With DFT-r2SCAN, we obtain for Sr2Cu2ZrSe5 (space group C2/m) an elastic stiffness C44 of 24.9 GPa, an elastic stiffness C55 of 25.3 GPa, an elastic stiffness C66 of 37.2 GPa, an elastic stiffness C15 of 1.1 GPa, an elastic stiffness C25 of 1.4 GPa and an elastic stiffness C35 of -2.1 GPa.

Calculations on Ca₃Mg (space group No. 63) (+1.5% [001] uniaxial strain, lateral dimensions fixed) with DFT-r2SCAN yield a calculated bandgap of 0.00 eV.

Calculations on SnTeTi (space group No. 129) with PBEsol+DMFT yield a largest persistent d-electron local moment in the paramagnet of 0.169 Bohr magnetons, an instantaneous d-shell moment (maximum over sites) of 1.656 Bohr magnetons and an effective mass enhancement of 1.225.

With DFT-r2SCAN, we obtain for ordered Sr₀.₂Ca₀.₈Au (space group No. 123) an average net Bader charge per Sr atom of 1.34 e, an average net Bader charge per Ca atom of 1.39 e and an average net Bader charge per Au atom of -1.38 e.

With r2SCAN+rVV10, we obtain for Sn2SbTe (space group R-3m) an electric field gradient Vzz at Te of 3.00 ×10²¹ V/m² and an EFG asymmetry parameter η at the Te site of 0.00.

Calculations on B₆GaO₁₈Sr₆Y (space group No. 148) with DFT-r2SCAN yield a one-dimensional r.m.s. amplitude of vibration of strontium atoms at 298 K of 0.084 Å, a one-dimensional r.m.s. amplitude of vibration of yttrium atoms at 298 K of 0.072 Å, a one-dimensional r.m.s. amplitude of vibration of gallium atoms at 298 K of 0.068 Å, a one-dimensional r.m.s. amplitude of vibration of boron atoms at 298 K of 0.076 Å and a one-dimensional r.m.s. amplitude of vibration of oxygen atoms at 298 K of 0.091 Å.

Calculations on Ni3PdSe8 (space group C2/m) with DFT-HSE06 yield a calculated bandgap of 0.00 eV.

Calculations on SSeZr (space group No. 31) with PET-MAD-S 1.6+D3(BJ) (machine-learned potential) yield a volume of 24.5 Å³ per atom.

Calculations on CdMgO₇V₂ (space group No. 5) with DFT-PBEsol (remark: doubtful: two programs disagree under PBEsol) yield a directionally averaged linear coefficient of thermal expansion (CTE) at room temperature of 4.446 ppm/K.

Calculations on ordered Cs₀.₅Rb₀.₅PbBi (space group No. 44) with r2SCAN+rVV10 yield an E_hull of 12 meV per atom, a cohesive energy (E_coh) of 2.54 eV per atom, a mass density of 7.20 g/cm3 and a ΔEf with SOC of -0.405 eV per atom.

With r2SCAN+rVV10, we obtain for a random alloy of AgIn0.65Al0.35Te2 (space group I-42d) an enthalpy of mixing of 2.2 meV per atom, an interaction parameter Ω of 0.038 eV per shared site, a mass density of 5.75 g/cm3 and an excess volume relative to Vegard's law of 0.0 %.

With r2SCAN+rVV10, we obtain for C₁₃H₁₃ClCuN₂O₂ (space group No. 2) an E(VB) − E(VB−1) in the spin channel of the valence-band maximum of 0.14 eV.

Calculations on Sn2Ge4Te7 (space group R-3m) with r2SCAN+rVV10 yield a spectral position of the reflectivity minimum of 440 nm and a reflectance R(λ_dip) of 62 %.

With HSE06+SOC, we obtain for conduction electrons in ordered Ba₀.₅Sr₀.₅TiO₃ (space group No. 123) a S (900 K, doping 1e+18 cm⁻³) of -750 uV/K, a S (900 K, doping 1e+19 cm⁻³) of -552 uV/K, a S (900 K, doping 1e+20 cm⁻³) of -355 uV/K and a S (900 K, doping 1e+21 cm⁻³) of -168 uV/K.

With DFT-r2SCAN, we obtain for ClLaNb₂O₆ (space group No. 62) a modulus of the chlorine nuclear quadrupole coupling e²Qq/h of 9.82 MHz and a highest zero-field quadrupole resonance frequency of the Cl nuclei of 5.21 MHz.

With r2SCAN and HSE06, we obtain for santarosaite (copper(II) metaborate) a maximum longitudinal piezoelectric stress coefficient of 0.17 C/m2, a longitudinal d_max of 0.8 pC/N, a max. piezo charge constant d (shear mode) of 1.4 pC/N, a magnitude of the hydrostatic piezoelectric strain constant of 0.0 pC/N, a maximum longitudinal g coefficient of 15.3 mV m/N and a maximum thickness-mode electromechanical coupling coefficient k_t² of 0.2 %.

With DFT-r2SCAN, we obtain for PdSrZn (space group No. 62) a ħω_p,a of 3.9 eV, a b-axis plasma energy of 4.8 eV and a c-axis plasma frequency of 4.2 eV.

With DFT-r2SCAN, we obtain for Fe4RuRh15 (space group P4/mmm) a Fe 3d partial density of states at the Fermi level per eV per Fe atom of 0.44, a Ru 4d partial density of states at the Fermi level per eV per Ru atom of 1.32 and a Rh 4d partial density of states at the Fermi level per eV per Rh atom of 0.81.

Calculations on the (110) surface plane of zinc carbodiimide (ZnCN₂) (space group No. 122) with r2SCAN+rVV10 yield an E_vac − E_VBM of 6.28 eV.

With the RPA on formation and cohesion (on r2SCAN's orbitals), we obtain for HN₅OSi₄ (space group No. 8) an ACFDT-RPA formation energy of -1.35 eV per atom and a RPA cohesive energy of 5.57 eV per atom.

With DFT-r2SCAN, we obtain for the (111) surface of Rb3AsSe4 (space group Pnma) a surface energy γ of 0.20 J/m2.

With PET-OMAD-S (machine-learned potential), we obtain for GeLi₂Se₃ (space group No. 9) a volume of 23.2 Å³ per atom.

With DFT-r2SCAN, we obtain for CaMg₂Sr₂ (space group No. 127) an intensity reflection coefficient at 450 nm of 67 %, an intensity reflection coefficient at 550 nm of 79 %, an intensity reflection coefficient at 633 nm of 82 % and an intensity reflection coefficient at 650 nm of 83 %.

Calculations on F₅ScSr (space group No. 2) with DFT-PBEsol (remark: doubtful) yield an electron effective mass of 3.72 m₀.

With r2SCANh, we obtain for BaSrO2 (space group R-3m) (remark: without LO-TO splitting) a highest Γ-point phonon frequency of 417 cm-1.

Calculations on GaNbZr₂ (space group No. 123) with DFT-r2SCAN yield a modulus of the niobium nuclear quadrupole coupling e²Qq/h of 20.9 MHz, a highest zero-field quadrupole resonance frequency of the Nb nuclei of 3.49 MHz, an electric field gradient Vzz at Ga of -1.38 ×10²¹ V/m², an EFG asymmetry parameter η at the Ga site of 0.05, a modulus of the gallium nuclear quadrupole coupling e²Qq/h of 5.69 MHz and a highest zero-field quadrupole resonance frequency of the Ga nuclei of 2.85 MHz.

With DFT-HSE06, we obtain for diarsenic pentaselenide (As₂Se₅) (space group No. 9) a calculated bandgap of 1.50 eV.

With DFT-r2SCAN, we obtain for B₄Hf₃Mo (space group No. 6) a mean ε2 over 800–2500 nm (interband only, no Drude term) of 25.

Calculations on an Al-for-Mg substitution in Ge₂MgO₇Sr₂ melilite with r2SCAN with HSE06 band edges yield a number of unpaired electrons (q = +1) of 0.00, a number of unpaired electrons (q = 0) of 1 and a number of unpaired electrons (q = -1) of 0.00.

With PBEsol+U, on the crystal relaxed again in that, we obtain for spinel cadmium dichromium tetraoxide (space group No. 227) a top Γ-point phonon frequency ν_max with the long-range dipole-dipole (LO-TO) correction of 672 cm-1.

Calculations on Fe2Al (space group I4/mmm) with DFT-r2SCAN yield an enthalpy of formation of -0.20 eV per atom.

With r2SCAN+rVV10, we obtain for tetragonal hafnium oxide (001) (distorted by relaxation)/hexagonal titanium(0001) (remark: carriers leaked into the film; this method missed its lab check) an out-of-plane high-frequency dielectric constant of the film of 4.48.